1. Cu8Si [No. 139]: DFT-PBEsol unit cell volume 206.0 Å³, number of formula units Z 2
2. Pb2WO5 [C2/m]: SevenNet-l3i5 (machine-learned potential) unit cell volume (Z = 4) 603.6 Å³
3. GaAlBAs3 [Imm2]: HSEsol unit cell volume (Z = 2) 230.3 Å³
4. Ca2SiS4 [Fd-3m]: DFT-r2SCAN unit cell volume 1258 Å³, number of formula units Z 8
5. Ga2Te3 [No. 9]: DFT (LDA) unit cell volume 588.9 Å³, number of atoms in the cell 20
6. Cu2(OH)3Cl [P21/m]: r2SCAN+U+rVV10 unit cell volume 191.9 Å³, number of atoms in the cell 18
7. Al6PSb5 [No. 47]: DFT-r2SCAN unit cell volume (12 atoms) 252.2 Å³
8. CuCdO2 [No. 123]: r2SCAN+U unit cell volume 45.92 Å³, number of atoms in the cell 4, volume per atom 11.48 Å³
9. rhombohedral Th2Fe7 [R-3m]: DFT-r2SCAN unit cell volume (hexagonal axes) 863.5 Å³, number of formula units Z 6
10. Sn2Si7C [No. 160]: PET-OMat-S (machine-learned potential) unit cell volume (hexagonal axes, Z = 3) 627.0 Å³
11. Ag2HgP2 [No. 12]: r2SCAN+rVV10 unit cell volume (Z = 2) 208.7 Å³
12. Ta3W2Cr3N4 [No. 99]: DFT-r2SCAN unit cell volume 135.2 Å³, number of formula units Z 1
13. KTlO2 [P63/mmc]: DFT-r2SCAN unit cell volume (8 atoms) 125.7 Å³, volume per atom 15.71 Å³
14. HfZn3 [No. 221]: DFT-r2SCAN unit cell volume (4 atoms) 63.91 Å³
15. Na2CrF4 [No. 14]: r2SCANh unit cell volume (Z = 2) 175.8 Å³, volume per atom 12.56 Å³
16. BaPdAlSi2 [No. 107]: DFT-HSE06 unit cell volume 205.9 Å³, number of atoms in the cell 10, volume per atom 20.59 Å³
17. TlAg3TiTe4 [No. 215]: r2SCAN+rVV10 unit cell volume 297.0 Å³, number of atoms in the cell 9
18. CaHfH6 [No. 12]: DFT-PBEsol unit cell volume 121.5 Å³, number of atoms in the cell 16, volume per atom 7.597 Å³
19. GeGa2Sb2S7 [No. 156]: rVV10 unit cell volume 264.8 Å³, number of formula units Z 1, volume per atom 22.07 Å³
20. CoPd3Ni4 [I4/mmm]: PET-OMat-S (machine-learned potential) unit cell volume 201.6 Å³, number of atoms in the cell 16
21. RhPdCu2ZnAl3 [No. 160]: DFT-r2SCAN unit cell volume (hexagonal axes, Z = 3) 318.0 Å³
22. Na3SeF [No. 127]: DFT-r2SCAN unit cell volume 178.0 Å³, number of formula units Z 2
23. InAuAs2 [No. 2]: DFT-PBEsol unit cell volume 86.26 Å³, number of formula units Z 1
24. Heusler Co2FeSi: revPBE unit cell volume 181.3 Å³, number of atoms in the cell 16